When AgCdPO4 (I-4) is calculated with DFT (r2SCAN), the static relative permittivity is 7.4.
When PbSi4O9 (P-6c2) is calculated with DFT-PBEsol, the static relative permittivity is 20.9.
When Zn2NiTa2O8 (#15) is calculated with r2SCAN+U and HSE06, the static relative permittivity is 16.4.
We ran r2SCAN and r2SCAN+rVV10 on MoSbOF9 (#14) and found that its static relative permittivity is 4.6.
We ran r2SCAN and r2SCAN+rVV10 on Cd2TeS (#115) and found that its static relative permittivity is 10.2.
When pyrochlore lutetium dititanate (#227) (6 GPa) is calculated with DFT (r2SCAN), the static relative permittivity is 132.3.
When SiS2-type beryllium diiodide is calculated with r2SCAN and r2SCAN+rVV10, the static relative permittivity is 4.7.
When KAuSe2 (#127) is calculated with DFT (r2SCAN), the static relative permittivity is 10.0.
When magnesium tetraphosphide (#14) is calculated with DFT (r2SCAN), the static relative permittivity is 12.2.
When HgBeS2 (Pmn21) is calculated with DFT (r2SCAN), the static relative permittivity is 13.2.
We ran r2SCAN+D3(BJ)-ATM on Ba2ZrTiO6 (#225) and found that its static relative permittivity is 105.1.
We ran DFT (r2SCAN) on Li2CaGeO4 (I-42m) and found that its static relative permittivity is 9.5.
When Li2Ta2SeS3 (#156) (uniaxial strain ε = +0.75% along [1-100]) is calculated with DFT-PBEsol, the static relative permittivity is 14.8.
We ran DFT-PBEsol on Li2Ga2SeS3 (C2) and found that its static relative permittivity is 8.1.
We ran DFT (r2SCAN) on erbium borate (#15) and found that its static relative permittivity is 11.7.
When rhombohedral cadmium metastannate is calculated with DFT-PBEsol (remark: doubtful), the static relative permittivity is 12.8.
When RbCdTlCl6 (#149) is calculated with DFT-PBEsol, the static relative permittivity is 7.3.
We ran PBEsol+D3(BJ) on alpha-beryllium monoxide (strained +6.75% in shear between [1-100] and [11-20]) and found that its static relative permittivity is 7.0. In experiments on unstrained BeO (P63mc), the static permittivity is 6.7 (at 1 GHz).
We ran DFT-PBEsol on Cs2Na2SeTe (#99) and found that its static relative permittivity is 9.1.
When Li2InGaSe4 (#82) (uniaxial strain ε = +1% along [001]) is calculated with DFT-PBEsol, the static relative permittivity is 8.9.
When Na3Ca3AlSb4 (#186) is calculated with r2SCAN and r2SCAN+rVV10, the static relative permittivity is 14.4.
When Cd2Si2As3P (C2) is calculated with DFT (r2SCAN), the static relative permittivity is 13.4.
When Lu2WO6 (P2/c) is calculated with DFT (r2SCAN), the static relative permittivity is 20.6.
When Ca2TlInBr5Cl (P1) is calculated with DFT-PBEsol, the static relative permittivity is 11.6.
We ran DFT (r2SCAN) on SrZrV2O8 (#12) and found that its static relative permittivity is 15.5.
We ran DFT (r2SCAN) on BaB2SiS6 (#1) and found that its static relative permittivity is 10.0.
When BaTiOF4 (#57) is calculated with DFT (r2SCAN), the static relative permittivity is 15.6.
We ran DFT (r2SCAN) on LaLuY2O6 (#6) (uniaxial strain ε = -1% along [100]) and found that its static relative permittivity is 19.8.
We ran r2SCAN+U on NaMgVO4 (#62) and found that its static relative permittivity is 17.6.
We ran r2SCAN and r2SCAN+rVV10 on In2Ta3Cl9 (#12) and found that its static relative permittivity is 10.7.
When Sr2PtTiO6 (#87) is calculated with DFT (r2SCAN) (remark: has imaginary modes), the static relative permittivity is 30.9.
When Ca4TeSeF4 (#65) is calculated with DFT-PBEsol (remark: doubtful: it relaxed to a cell whose proportions differ from the given one's by over 8%), the static relative permittivity is 17.0.